Calculated properties

Ir1 S8 Sn3 in C2/m, No. 12 by r2SCAN+rVV10 -> lightness (L*) 62, colour parameter a* -4, b* (CIELAB color) -8, chroma C* 8
C$_{14}$H$_{10}$Br$_{3}$N$_{5}$O$_{4}$ in P$\bar{1}$, No. 2 by r2SCAN+rVV10 -> ΔH$_{f}$ -0.24 eV per atom
(110) Sn1 Ta1 Ti2 surface in P4/mmm, No. 123, d$_{slab}$ = 9.6 Å by DFT-LDA (remark: doubtful: it includes the strain energy of another functional's geometry) -> specific surface energy 1.92 J/m²
SnPtS2Se2 in P2/m by r2SCAN+D3(BJ) -> maximum phonon frequency at Γ (simulation cell) 313.1 cm^-1
Cu3 La3 Si1 in C2/m, No. 12 by r²SCAN -> V$_{zz}$(Si) 1.25 ×10²¹ V/m², Si-site field-gradient asymmetry parameter 0.02
I4 Na2 Pb1 in Cmmm, No. 65 by r2SCAN+rVV10 -> ΔH$_{f}$ -1.15 eV per atom
Ag5 Au1 Y6 in P2/m, No. 10, calcium substitutional on yttrium (14-fold site), 1 in every 12 substituted by r²SCAN -> substitution energy 0.13 eV
Au2 Ca8 Mg1 in C2/m, No. 12 by r²SCAN -> electronic density of states at the Fermi level N(E$_{F}$) 0.70 per eV per atom
Ga1 O6 Sb1 Ti1 in P4$_{2}$nm, No. 102 by r²SCAN -> pressure derivative of the band gap 9.0 meV/GPa, theoretical volume deformation potential of the band gap a$_{V}$ -1.96 eV, theoretical direct-gap volume deformation potential a$_{V}$ -1.96 eV, modulus of hydrostatic compression 218 GPa
orthorhombic Ba2SiO4 in Pnma, P on Si's site by r2SCAN with HSE06 band edges (remark: further charges may be stable) -> (+1/−1) CTL above the VBM 5.33 eV, (+1/−1) CTL below the CBM 1.09 eV
CuMg2InS4 in I-42m, F on S's site by r2SCAN with HSE06 band edges -> FWHM at 300 K of the luminescence from hole capture by a centre of charge 0 0.43 eV
Co1 Ga1 Rh1 S4 in P4$_{1}$22, No. 91 by r²SCAN -> product of resistivity and electron mean free path along the least favourable axis 59.5 ×10⁻¹⁶ Ω m², degree of spin polarization of the current 100 %